Computed values

When orthorhombic ordered Mo0.75W0.25S2 (space group Imm2, orthorhombic) is calculated with rVV10, the volume of the unit cell (24 atoms) is 445.3 Å³.
We ran Tersoff (force field) on Ge5Si3 (space group P3m1) and found that its volume of the unit cell is 172.8 Å³, its number of formula units Z is 1 and its volume per atom is 21.60 Å³.
We ran r²SCAN on PdBiSb (space group P213) and found that its volume of the unit cell is 294.6 Å³ and its number of formula units Z is 4.
We ran r²SCAN on hexagonal Zr3PtNiAgAl3 (space group P-62c, hexagonal) and found that its volume of the unit cell (Z = 2) is 313.1 Å³.
We ran r²SCAN on monoclinic Co2BiAsS2 (space group P21, monoclinic) and found that its volume of the unit cell (12 atoms) is 192.9 Å³.
When rhombohedral TaSTe (space group R3m, rhombohedral) is calculated with rev-vdW-DF2, the volume of the unit cell (hexagonal axes) is 210.4 Å³ and the number of formula units Z is 3.
We ran SevenNet-l3i5 (machine-learned potential) on rhombohedral Co2ZrTiO6 (space group R3, rhombohedral) and found that its volume of the unit cell (hexagonal axes) is 338.0 Å³, its number of formula units Z is 3 and its volume per atom is 11.27 Å³.
When orthorhombic B4N2PAs (space group Pmm2, orthorhombic) is calculated with rev-vdW-DF2, the volume of the unit cell is 101.9 Å³ and the number of formula units Z is 1.